Calculated properties

Task: estimate the hybrid DFT (HSE06) result for the chalcopyrite MgGeP₂(001)/tetragonal AlGaAs₂(001) [zincblende (100)] interface (remark: not checked against measurements).
Answer: VBM of MgGeP₂ relative to AlGaAs₂ -0.40 eV and CBM of MgGeP₂ relative to AlGaAs₂ -0.09 eV

Task: estimate the r2SCAN+rVV10 with HSE06 band edges result for the orthorhombic Pb₃O₄(110)/cubic Si(111) interface.
Answer: VBM of Pb₃O₄ relative to Si -0.909 eV

Task: estimate the r2SCAN+rVV10 with dielectric-dependent hybrid r2SCAN band edges result for P-4m2 CdZnTe2(001) [zincblende (100)] on I-42d CuAlTe2(001), fit 2 (remark: not checked against measurements).
Answer: VBM of CdZnTe₂ relative to CuAlTe₂ -0.41 eV and CBM of CdZnTe₂ relative to CuAlTe₂ -0.84 eV

Task: estimate the r2SCAN+rVV10 with HSE06 band edges result for P4/nmm SrHCl(001) on R-3m RbErS2(0001) (remark: 4f levels left out).
Answer: VBM of SrHCl relative to RbErS₂ -4.58 eV and CBM of SrHCl relative to RbErS₂ -2.70 eV

Task: estimate the r2SCAN+rVV10 with HSE06 band edges result for the hexagonal Al₅C₃N(0001)/trigonal Pd₃P₂S₈(0001) interface.
Answer: VBM of Al₅C₃N relative to Pd₃P₂S₈ 1.43 eV and CBM of Al₅C₃N relative to Pd₃P₂S₈ 1.21 eV

Task: estimate the r2SCAN+rVV10 with dielectric-dependent hybrid r2SCAN band edges result for the chalcopyrite ZnSnSb₂(100)/chalcopyrite AgInTe₂(001) interface, coincidence cell 2 (remark: not checked against measurements).
Answer: VBM of ZnSnSb₂ relative to AgInTe₂ 0.32 eV and CBM of ZnSnSb₂ relative to AgInTe₂ -0.28 eV

Q: What does r2SCAN+rVV10 with HSE06 band edges give for P-4m2 AlGaAs2(112) [zincblende (110)] on Imma NiFe2O4(100) [spinel (110)]?
A: The VBM of AlGaAs₂ relative to NiFe₂O₄ is 1.23 eV and the CBM of AlGaAs₂ relative to NiFe₂O₄ is 0.468 eV.

Task: estimate the r2SCAN+rVV10 with HSE06 band edges result for the cubic NaCl(100)/cubic CuI(100) interface.
Answer: VBM of NaCl relative to CuI -3.62 eV and CBM of NaCl relative to CuI 0.512 eV

Task: estimate the r2SCAN+rVV10 with HSE06 band edges result for P21/c As2S3(010) on Pmc21 ScAlN2(110) [wurtzite (10-10)].
Answer: VBM of As₂S₃ relative to ScAlN₂ 0.13 eV and CBM of As₂S₃ relative to ScAlN₂ -1.38 eV

Task: estimate the r2SCAN+rVV10 with HSE06 band edges result for Fm-3m BaTe(100) on Ia-3 Lu2O3(100), fit 2.
Answer: VBM of BaTe relative to Lu₂O₃ 1.79 eV and CBM of BaTe relative to Lu₂O₃ -1.88 eV

Q: What does r2SCAN+rVV10 with HSE06 band edges give for the tetragonal CdSnAs₂(110)/cubic Cs₂TeCl₆(110) interface?
A: The VBM of CdSnAs₂ relative to Cs₂TeCl₆ is 2.26 eV and the CBM of CdSnAs₂ relative to Cs₂TeCl₆ is -0.736 eV.

Q: What does r2SCAN+rVV10 with HSE06 band edges give for Fm-3m SrCl2(110) on Fm-3m CaF2(110), fit 2?
A: The VBM of SrCl₂ relative to CaF₂ is 2.74 eV and the CBM of SrCl₂ relative to CaF₂ is -0.101 eV.